Calculated properties

formula	space group	case	theory	remark	result
Ag2Al2Te3Se	No. 5	Ag-site Sr	r²SCAN+rVV10 with HSE06 band edges	-	transition level above valence band (+1/-1) 1.90 eV; transition level below conduction band (+1/-1) 0.17 eV
TeOF2	No. 4	holes	r²SCAN with spin–orbit coupling	-	Seebeck coefficient at 300 K (doping 1e+18 per cm³) 642 μV/K; Seebeck coefficient at 300 K (doping 1e+19 per cm³) 444 μV/K; Seebeck coefficient at 300 K (doping 1e+20 per cm³) 249 μV/K; Seebeck coefficient at 300 K (doping 1e+21 per cm³) 87 μV/K
Al2Te5 (aluminum telluride)	No. 12	holes	r²SCAN with spin–orbit coupling	The undoped crystal's own electrons and holes change the coefficient by 10 μV/K or more up to 10¹⁸ per cm³ at 900 K, and the second set's often at heavier doping and lower temperature too. Those values hang on the gap, and on giving electrons and holes the same relaxation time. r2SCAN usually makes a gap too narrow. HSE06 gives these bands a gap of 1.38 eV	Seebeck coefficient at 900 K (doping 1e+18 per cm³) 670 μV/K; Seebeck coefficient at 900 K (doping 1e+19 per cm³) 505 μV/K; Seebeck coefficient at 900 K (doping 1e+20 per cm³) 310 μV/K; Seebeck coefficient at 900 K (doping 1e+21 per cm³) 128 μV/K
Pr2Zn6Ge3	P-62m	-	DFT (r2SCAN)	-	permittivity at 633 nm (ε1) 16; permittivity at 633 nm (ε2) 40
InxAl1−xSb (x = 0.625)–InxAl1−xSb (x = 0.75) heterointerface, coherently strained to (001)-oriented In0.75Al0.25Sb	-	-	HSE06 with spin–orbit coupling	-	electron barrier from the first layer into the second -0.127 eV; hole barrier from the first layer into the second -0.0254 eV; calculated first layer's gap 0.682 eV; calculated second layer's gap 0.529 eV
La2Lu2SiGeO	No. 123	superlattice, 2/2 stacking	HSE12s	-	volume 23.4 Å³ per atom
boron subarsenide (B6As)	-	vacant As site	r²SCAN with HSE06 band edges	-	zero phonon line (electron capture at charge +1) 1.79 eV; relaxation energy (electron capture at charge +1) 0.21 eV; mean phonon energy (electron capture at charge +1) 64 meV; lower bound on the Huang Rhys factor (electron capture at charge +1) 3.3; classical barrier to nonradiative capture (electron capture at charge +1) 2.90 eV; emission peak if radiative (electron capture at charge +1) 1.57 eV
CuPuBr6 (copper plutonium bromide)	No. 12	-	r²SCAN+rVV10	-	energy above hull 41 meV/atom; cohesive energy 3.20 eV/atom; density 5.38 g/cm³; formation energy with spin-orbit coupling -1.115 eV/atom
MgB4O5(OH)4·7H2O	No. 2	-	r²SCAN+rVV10	-	field gradient Vzz (Mg) -0.191 ×10²¹ V/m²; field gradient's asymmetry (Mg) 0.17; quadrupole coupling size (Mg) 0.917 MHz; highest NQR line (Mg) 0.274 MHz
chalcopyrite LiGaTe2	I-42d	-	r²SCAN+rVV10	-	density 4.67 g/cm³; energy above competing phases -20 meV/atom; cohesive energy 3.13 eV/atom
intermetallic ScMo5	No. 12	under biaxial strain of -1.5% in the (001) plane	SevenNet-0 (machine-learned potential)	-	lowest optical phonon at the zone centre (negative if imaginary) 68.08 cm⁻¹
P63/mmc Mg(0001) on P-3m1 PtTe2(0001)	-	-	r²SCAN+rVV10	-	work of separation 0.769 J/m²; shortest distance across 2.84 Å; contact potential -0.645 eV